DFT results

manganese titanium telluride (MnTi2Te6) [P-3m1] | r²SCAN+rVV10 | site-resolved magnetic moment (Mn): 3.53 μB | site-resolved magnetic moment (Ti): 0.05 μB
Ca2RuSn3 [P63/mmc], 119Sn Mössbauer spectrum | r²SCAN | isomer shift at Sn nuclei (CaSnO3 or SnO2 standard): 1.83 mm/s | electric quadrupole splitting at the tin nucleus: 1.80 mm/s | Vzz at the Sn nucleus: -21.6 ×10²¹ V/m² | Sn-site field-gradient asymmetry parameter: 0.12
Y2Pt6Al [C2/m], (110) surface, ending in Pt over Y | r²SCAN | mean in-plane tensile surface stress: 1.4 N/m
lanthanum titanium oxide (La3Ti2O7) [Fmmm] | r²SCAN+U (remark: metallic, and in good metals electrons carry most of the heat) | bulk modulus divided by modulus of rigidity: 3.74 | longitudinal sound velocity: 5.91 km/s | transverse sound velocity: 2.63 km/s | Debye sound velocity vD: 2.96 km/s | Debye temperature θD: 372 K | glass limit of κ_lat: 1.1 W/(m·K)
Zr2Ga/GaSb(001) stack | r²SCAN | energy per unit interface area: 0.28 J m⁻²
TmBi2O4Br [P4/mmm], -1.5% biaxial strain in the (001) plane | r²SCAN | magnetization M: 0.25 Bohr magnetons per atom
titanium molybdenum carbide (TiMoC2) [I41/amd], (1 0 0) surface | r²SCAN | γ_surf: 1.43 J m⁻²
CdO [Pm-3m] | PBEsol | electronic density of states near the Fermi level (within about 0.2 eV): 0.293 states/eV per atom | mean Fermi velocity ⟨vF⟩: 1.593 10⁵ m/s | energy relative to wurtzite: 321.3 meV atom⁻¹
intermetallic LiPd2Sn [Fm-3m], Mössbauer hyperfine parameters of 119Sn | r²SCAN | isomer shift at Sn nuclei (CaSnO3 or SnO2 standard): 1.46 mm/s | electric quadrupole splitting at the tin nucleus: 0.00 mm/s
BaZnP2O7 [P-1], Ba vacancy | r²SCAN with HSE06 band edges (remark: further charges may be stable) | (+1/0) donor level above the valence band: 0.34 eV | (+1/0) donor level below the conduction band: 6.17 eV | (-1/-2) double acceptor level above the valence band: 2.01 eV | (-1/-2) double acceptor level below the conduction band: 4.50 eV
Hf2Ga2Al [Fdd2] | r²SCAN | mean imaginary part of the interband dielectric function from 800 to 2500 nm: 29
cesium tin chloride (Cs3Sn4Cl12) [Im-3m] | r²SCAN+rVV10 | Vzz at the Cl nucleus: 13.9 ×10²¹ V/m² | Cl-site field-gradient asymmetry parameter: 0.09 | magnitude of the Cl quadrupole coupling constant: 27.4 MHz | maximum chlorine nuclear quadrupole resonance (NQR) frequency: 13.7 MHz
CuAc2P2O [C2/m] | r²SCAN | magnitude of the O quadrupole coupling constant: 0.260 MHz | maximum oxygen nuclear quadrupole resonance (NQR) frequency: 0.069 MHz
Mg4Ni2Ga3 [C2/m] | r²SCAN | ħω_p: 4.80 eV | square root of the mean-square Fermi velocity: 7.09 ×10⁵ m/s | ρ·λ: 15.9 ×10⁻¹⁶ Ω m² | ωp,min: 3.94 eV | maximum plasma frequency: 5.52 eV | resistivity scaling figure of merit ρλ for the best axis: 13.0 ×10⁻¹⁶ Ω m²
intermetallic CrFe3Ir12 [P4/mmm] | r²SCAN | E_form: -0.12 eV per atom
molybdenum phosphide (Mo2P3) [P-6m2] | r²SCAN | Vzz at the Mo nucleus: -5.98 ×10²¹ V/m² | Mo-site field-gradient asymmetry parameter: 0.00 | magnitude of the Mo quadrupole coupling constant: 3.18 MHz | maximum molybdenum nuclear quadrupole resonance (NQR) frequency: 0.954 MHz
body-centered cubic Nb(111) on a monoclinic Y2SiO5(11-1) substrate, coincidence cell 2 | r²SCAN+rVV10 (remark: this method failed a lab check: work of separation) | interfacial work of separation: 1.83 J m⁻²
intermetallic La8RhZn2 [C2/m] | r²SCAN | mean Bader atomic volume of lanthanum: 29.9 Å3 | mean Bader atomic volume of rhodium: 33.2 Å3 | mean Bader atomic volume of zinc: 31.1 Å3
zinc-blende BeS [F-43m], -1.5% biaxial strain in the (111) plane | optPBE-vdW | reciprocal of the direction-averaged inverse hole effective mass: 0.482 m_e | total energy per atom referenced to zero strain: 4.889 meV atom⁻¹ | mean in-plane stress (negative in compression): -3.586 GPa
hcp Ru [P63/mmc], (10-11) surface, 6.1 Å film | EAM (force field) | γ_surf: 2.98 J m⁻²
β-Al0.25Ga1.75O3/β-AlGaO3 on β-Ga2O3(010) | a dielectric-dependent hybrid + SOC (remark: this method failed a lab check: barrier for holes) | VBO (β-Al0.25Ga1.75O3 relative to β-AlGaO3): 0.052 eV
cesium indium telluride (CsInTe2) [C2/c] | r²SCAN+rVV10 | Cs 5p PDOS per atom integrated over occupied states: 6.0 | band center ε_5p − E_VBM of occupied Cs states: -8.30 eV | In 5s PDOS per atom integrated over occupied states: 1.1 | band center ε_5s − E_VBM of occupied In states: -5.54 eV | In 5p PDOS per atom integrated over occupied states: 1.8 | Te 5s PDOS per atom integrated over occupied states: 1.7
Y2Cu2O3HSeS [R-3m], (0001) surface | r²SCAN+rVV10 | γ_surf: 0.27 J m⁻²
CrSb3Se6S2 [C2/m] | mBEEF (remark: doubtful: it includes the strain energy of another functional's geometry) | E_mix (ref. CrSb3S8 and CrSb3Se8, both R-3m): 1.050 meV atom⁻¹
hexagonal Ga2S3 [P61], interstitial Ga | HSE06 | (+3/+1) transition level above the valence band: 1.66 eV | (+3/+1) transition level below the conduction band: 1.27 eV | (+1/0) donor level above the valence band: 2.00 eV | (+1/0) donor level below the conduction band: 0.92 eV | (0/-1) acceptor level above the valence band: 2.69 eV | (0/-1) acceptor level below the conduction band: 0.24 eV
LuSn2 [Cmcm] | r²SCAN | shear modulus: 39.9 GPa | Young's modulus of elasticity: 99.7 GPa | Poisson's ratio ν: 0.25 | density: 9.13 g/cm^3 | bulk modulus: 65.0 GPa | A^U: 0.51
indium aluminum arsenide (InAl2As3) [Cc], substitutional C on the As site | the study of a defect (r²SCAN+rVV10, against HSE06's band edges) | ΔHf of the defect at EF = E_VBM + Eg/2 in its most favorable growth limit: 1.33 eV
LaGaTe3 [P4/mmm] | r²SCAN+rVV10 | magnetization M: 0.00 Bohr magnetons per atom
copper manganese selenide (Cu2Mn3Se4) [Pna21] | r²SCAN | shear modulus: 20 GPa | Young's modulus of elasticity: 53 GPa
strontium yttrium iron oxide (Sr2YFeO5) [Cmc21] | r²SCAN+U | K0: 98 GPa
a-Hf0.65Pb0.25Si0.1Ox | r²SCAN+rVV10 (remark: a learned potential made the glass; this method failed its lab check; its conductivities tend to be low) | Allen–Feldman (AF) thermal conductivity at T = 300 K: 0.602 W/(m·K) | thermal diffusivity at 300 K: 0.269 mm²/s
strontium copper fluoride (Sr2CuF6) [Pba2] | r²SCAN+U | energy above hull (E_hull): 36 meV atom⁻¹ | density: 4.35 g/cm^3 [measured: Sr2CuF6 (P-4b2): density = 4.36 g/cm³ (X-ray density, X-ray powder diffraction)]